{"compound": "LiTaRuSi", "space_group": "F-43m", "system": "(110) surface, 19.1 Å film", "method": "r²SCAN-L", "remark": "doubtful: it includes the strain energy of another functional's geometry", "surface energy [J/m²]": 2.11}
{"compound": "I-42d AgAlSe2(101) on F-43m GaP(100)", "method": "r²SCAN+rVV10", "work of separation [J/m²]": 0.79, "shortest distance across [Å]": 2.32, "interface dipole [eV]": 0.49}
{"compound": "(021)-oriented V6Fe12Ga5Ge surface", "space_group": "#65", "method": "DFT (r2SCAN)", "surface energy [J/m²]": 2.26}
{"compound": "Ac3Ta2N5S2", "space_group": "#139", "method": "DFT (r2SCAN)", "electron density of states mass [m_e]": 0.60, "effective density of conduction states at 300 K [per cm³]": 1.2e+19, "distance to the next conduction band [eV]": 0.16, "hole mass [m_e]": 1.2, "hole density of states mass [m_e]": 2.7, "effective density of valence states at 300 K [per cm³]": 1.1e+20}
{"compound": "Na2LiCuF6", "space_group": "#14", "method": "DFT (r2SCAN)", "electrons per atom (filled shells, Cu 3d)": 8.7, "band centre from the valence band top (filled shells, Cu 3d) [eV]": -3.13, "electrons per atom (filled shells, F 2p)": 5.7, "band centre from the valence band top (filled shells, F 2p) [eV]": -1.80}
{"compound": "RbNa5Be8O11", "space_group": "#2", "system": "at 300 K", "method": "DFT (r2SCAN)", "median free path (heat carriers) [nm]": 1.2, "median speed (heat carriers) [km/s]": 2.0, "median lifetime (heat carriers) [ps]": 0.67}
{"compound": "C34H44", "space_group": "P-1", "method": "hybrid DFT (HSE06)", "calculated least direct gap [eV]": 2.08, "calculated band gap with spin-orbit coupling [eV]": 2.08}
{"compound": "CaCuGa", "space_group": "Imm2", "method": "DFT (r2SCAN)", "resistivity times mean free path along worst axis [×10⁻¹⁶ Ω m²]": 24.6}